{"formula": "triclinic ZrCCl8", "sg": "#2", "xc": "r²SCAN+rVV10", "cell volume V [Å³]": 529.4, "number of atoms in the cell": 20}
{"formula": "orthorhombic Ba2Au4ZnGaIn2", "sg": "#21", "xc": "HSE12s", "cell volume V [Å³]": 503.7, "number of atoms in the cell": 20}
{"formula": "orthorhombic RbPbBr3 (rubidium lead bromide)", "sg": "#62", "xc": "r²SCAN+rVV10", "cell volume V (20 atoms) [Å³]": 692.6, "volume per atom [Å³]": 34.63}
{"formula": "rock-salt BaS", "sg": "Fm-3m", "xc": "DFT (r2SCAN)", "cell volume V (8 atoms) [Å³]": 265.3}
{"formula": "monoclinic CaMgO4", "sg": "#14", "xc": "DFT (r2SCAN)", "cell volume V (12 atoms) [Å³]": 132.9, "volume per atom [Å³]": 11.07}
{"formula": "monoclinic C4H6CuN8", "sg": "#14", "xc": "r²SCAN+rVV10", "cell volume V [Å³]": 409.6, "number of formula units Z": 2}
{"formula": "monoclinic ZrS3 (zirconium trisulfide)", "sg": "#11", "xc": "r²SCAN+rVV10", "cell volume V (8 atoms) [Å³]": 167.2}
{"formula": "rhombohedral CuGa3O6", "sg": "#146", "xc": "DFT (r2SCAN)", "cell volume V (hexagonal axes, Z = 3) [Å³]": 288.6}
{"formula": "tetragonal CdSe (cadmium selenide)", "sg": "#129", "xc": "HSEsol", "cell volume V (Z = 2) [Å³]": 99.48}
{"formula": "monoclinic TiSnS3Se", "sg": "#8", "xc": "r²SCAN+rVV10", "cell volume V [Å³]": 267.3, "number of formula units Z": 2}
{"formula": "tetragonal Sr2CaSe", "sg": "#129", "xc": "DFT-PBEsol", "cell volume V (Z = 2) [Å³]": 311.8, "volume per atom [Å³]": 38.97}
{"formula": "CaMnSn", "sg": "P4/nmm", "xc": "DFT (r2SCAN)", "cell volume V (Z = 2) [Å³]": 150.8, "volume per atom [Å³]": 25.14}